## As3BN4 (space group P-43m, cubic)
SOGGA results
conventional cell volume: 92.34 Å³
number of formula units Z: 1

## AuVS2 (space group R-3m, rhombohedral)
hybrid DFT (HSE06) results
conventional cell volume (hexagonal axes, 12 atoms): 201.7 Å³

## KZn4As3 (space group P4/mmm, tetragonal)
DFT (r2SCAN) results
cell volume (Z = 1): 174.1 Å³

## SbS (space group Cm, monoclinic)
rev-vdW-DF2 results
volume of the unit cell: 209.3 Å³
number of formula units Z: 4

## α-P4S3
revTPSS results
remark: it relaxed far from the starting structure
unit cell volume: 2349 Å³
number of atoms in the cell: 56

## Pb2Sn2TeSSe2 (space group P4/mmm, tetragonal)
PET-OMat-S (machine-learned potential) results
unit cell volume: 711.2 Å³
number of formula units Z: 3

## InGa4NAs4 (space group R3m, rhombohedral)
PET-MAD-S 1.6 (machine-learned potential) results
unit cell volume (hexagonal axes): 636.5 Å³
number of atoms in the cell: 30

## Magnéli phase Ti4O7
MS2 results
conventional cell volume: 232.5 Å³
number of formula units Z: 2
volume per atom: 10.57 Å³

## Li4IrO4 (space group C2/m)
hybrid DFT (HSE06) results
remark: not the ground state
cell volume V: 226.1 Å³
number of formula units Z: 2

## Zr3Pt4Sb4 (space group I-42m)
DFT (r2SCAN) results
conventional cell volume: 510.6 Å³
number of formula units Z: 2

## WS2 (space group I-42d)
MACE-MPA-0 (machine-learned potential) results
cell volume: 280.3 Å³
number of atoms in the cell: 12

## Ti3TaC4 (space group Cmmm, orthorhombic)
DFT (r2SCAN) results
volume of the conventional unit cell: 166.4 Å³
number of formula units Z: 2

## Ti2GaN (space group R-3m)
DFT (PBEsol) results
conventional cell volume (hexagonal axes, 12 atoms): 152.3 Å³
volume per atom: 12.69 Å³

## EuSn2O2(OH)2 (space group P2_1, monoclinic)
r²SCAN+rVV10 results
unit-cell volume: 263.9 Å³
number of atoms in the cell: 18
volume per atom: 14.66 Å³

## WMnZn (space group Ama2, orthorhombic)
DFT (PBE) results
unit-cell volume: 319.6 Å³
number of formula units Z: 8
volume per atom: 13.32 Å³

## NiSO4 (space group Cmcm)
RPBE results
unit cell volume: 281.0 Å³
number of atoms in the cell: 24

## La3Sc (space group Imm2, orthorhombic)
MACE-MPA-0 (machine-learned potential) results
conventional cell volume: 270.2 Å³
number of atoms in the cell: 8

## LaIr2B2C (space group I4/mmm, tetragonal)
DFT (r2SCAN) results
volume of the unit cell: 157.5 Å³
number of atoms in the cell: 12

## LiSrAs (space group P6_3/mmc, hexagonal)
DFT-LDA results
unit cell volume (Z = 2): 132.9 Å³
volume per atom: 22.14 Å³

## CsIr4Ga2Ge2 (space group I4/mmm)
r²SCAN+rVV10 results
conventional cell volume (Z = 2): 349.2 Å³

## KPdH4 (space group Cmmm, orthorhombic)
r²SCAN+rVV10 results
unit cell volume (24 atoms): 273.4 Å³

## C13H12F3N5 (space group P-1, triclinic)
r²SCAN+rVV10 results
volume of the unit cell (66 atoms): 629.6 Å³

## ZnCd2Al2Se6 (space group P1, triclinic)
DFT (PBEsol) results
unit cell volume (11 atoms): 283.0 Å³
volume per atom: 25.73 Å³

## Bi2O2Se (space group I4/mmm, tetragonal)
PBE0 results
cell volume: 183.9 Å³
number of formula units Z: 2